{"compound": "HfZr3Co4Zn2", "space_group": "C2, monoclinic", "method": "r²SCAN", "unit cell volume [Å³]": 309.6, "number of formula units Z": 2}
{"compound": "MoP", "space_group": "P-6m2", "method": "r²SCAN", "conventional cell volume (2 atoms) [Å³]": 28.84}
{"compound": "Ni2CuSn", "space_group": "Fm-3m", "method": "optB88-vdW", "unit cell volume (Z = 4) [Å³]": 217.4}
{"compound": "Zr2Rh12Si7", "space_group": "P-3, trigonal", "method": "r²SCAN", "unit cell volume (Z = 1) [Å³]": 301.6, "volume per atom [Å³]": 14.36}
{"compound": "K10N3I", "space_group": "P-6m2, hexagonal", "method": "revPBE", "volume of the unit cell [Å³]": 556.3, "number of atoms in the cell": 14}
{"compound": "Mo2OF8", "space_group": "C2/m", "method": "r²SCAN+U+rVV10", "unit cell volume (Z = 2) [Å³]": 326.5}
{"compound": "Pt3Au", "space_group": "Pm-3m, cubic", "method": "PET-OMAD-S (machine-learned potential)", "cell volume V [Å³]": 61.85, "number of formula units Z": 1, "volume per atom [Å³]": 15.46}
{"compound": "wurtzite zinc telluride", "method": "revTPSS", "unit-cell volume [Å³]": 110.7, "number of formula units Z": 2}
{"compound": "orthorhombic argentic fluoride", "method": "rev-vdW-DF2", "conventional cell volume [Å³]": 170.7, "number of formula units Z": 4}
{"compound": "bismuth oxyselenide", "space_group": "I4/mmm, tetragonal", "method": "GGA-PBEsol", "cell volume (Z = 2) [Å³]": 182.7}
{"compound": "lithium aluminum nitride", "space_group": "Ia-3, cubic", "method": "r²SCAN", "volume of the unit cell (96 atoms) [Å³]": 837.1, "volume per atom [Å³]": 8.720}
{"compound": "SnGeN2", "space_group": "Ima2, orthorhombic", "method": "PET-OMat-S (machine-learned potential)", "conventional cell volume (16 atoms) [Å³]": 229.9}
{"compound": "lithium manganese dioxide", "space_group": "Fddd, orthorhombic", "method": "PET-OMat-S (machine-learned potential)", "volume of the unit cell (Z = 16) [Å³]": 619.1}
{"compound": "SiC3", "space_group": "P-4m2, tetragonal", "method": "PET-OMat-S (machine-learned potential)", "conventional cell volume [Å³]": 32.41, "number of formula units Z": 1, "volume per atom [Å³]": 8.102}
{"compound": "MoFe2Si5", "space_group": "P-4n2", "method": "r²SCAN", "unit cell volume [Å³]": 405.1, "number of formula units Z": 4}
{"compound": "Mg6ZnO7", "space_group": "I4/mmm", "method": "GGA-PBEsol", "volume of the conventional unit cell (28 atoms) [Å³]": 263.1}
{"compound": "Ba2LaTaO6", "space_group": "C2/m, monoclinic", "method": "GGA-PBEsol", "unit-cell volume [Å³]": 318.4, "number of atoms in the cell": 20}
{"compound": "NiAs-type TiTe", "space_group": "P63/mmc", "method": "r²SCAN+D3(BJ)-ATM", "conventional cell volume (4 atoms) [Å³]": 83.92}
{"compound": "SrCrO4", "space_group": "P21/c", "method": "r²SCANh", "unit cell volume (Z = 4) [Å³]": 341.5}
{"compound": "CoSb6Te2", "space_group": "P-62m, hexagonal", "method": "PET-OMat-S (machine-learned potential)", "unit-cell volume (9 atoms) [Å³]": 243.1}
{"compound": "YbLu2Te4", "space_group": "C2/m, monoclinic", "method": "r²SCAN+rVV10", "conventional cell volume (Z = 2) [Å³]": 451.8}
{"compound": "Hf8Ru3Ni", "space_group": "P4/mmm", "method": "GGA-PBEsol", "unit cell volume (Z = 1) [Å³]": 214.0, "volume per atom [Å³]": 17.84}
{"compound": "Ca2OTe", "space_group": "R-3m, rhombohedral", "method": "GGA-PBE", "unit-cell volume (hexagonal axes, Z = 3) [Å³]": 268.0}
{"compound": "β-MoB2", "space_group": "R-3m", "method": "SevenNet-0 (machine-learned potential)", "conventional cell volume (hexagonal axes, Z = 6) [Å³]": 166.5, "volume per atom [Å³]": 9.248}